Computed values

Se0.49Sb0.29Ge0.22 glass
functional: r2SCAN with HSE06's shift
remark: a learned potential made the glass
refractive index at a wavelength of 1550 nm: 3.693

Sb0.54Te0.46 glass
functional: r2SCAN with HSE06's shift
remark: a learned potential made the glass
refractive index at a wavelength of 1550 nm: 5.576

Te0.57Ge0.43 glass
functional: r2SCAN with HSE06's shift
remark: a learned potential made the glass
refractive index at a wavelength of 1550 nm: 4.724

Se0.66Ge0.28Sn0.06 glass
functional: r2SCAN with HSE06's shift
remark: a learned potential made the glass
refractive index at a wavelength of 1550 nm: 2.562

amorphous Sb38Ge23S39
functional: r2SCAN with HSE06's shift
remark: a learned potential made the glass
refractive index at a wavelength of 1550 nm: 4.128

amorphous Sb38Te62
functional: r2SCAN with HSE06's shift
remark: a learned potential made the glass
refractive index at a wavelength of 1550 nm: 5.216

amorphous As13Ge12Ga10Te65
functional: r2SCAN with HSE06's shift
remark: a learned potential made the glass
refractive index at a wavelength of 1550 nm: 4.096

Sb0.44Te0.38In0.18 glass
functional: r2SCAN with HSE06's shift
remark: a learned potential made the glass
refractive index at a wavelength of 1550 nm: 5.381

Se0.57Ge0.26S0.17 glass
functional: r2SCAN with HSE06's shift
remark: a learned potential made the glass
refractive index at a wavelength of 1550 nm: 2.408

amorphous Ge28Te56Se16
functional: r2SCAN with HSE06's shift
remark: a learned potential made the glass
refractive index at a wavelength of 1550 nm: 3.778

Se0.81S0.14Ge0.05 glass
functional: r2SCAN with HSE06's shift
remark: a learned potential made the glass
refractive index at a wavelength of 1550 nm: 2.549

Te0.86Sn0.14 glass
functional: r2SCAN with HSE06's shift
remark: a learned potential made the glass
refractive index at a wavelength of 1550 nm: 5.285

Se0.5Ge0.31S0.19 glass
functional: r2SCAN with HSE06's shift
remark: a learned potential made the glass
refractive index at a wavelength of 1550 nm: 2.279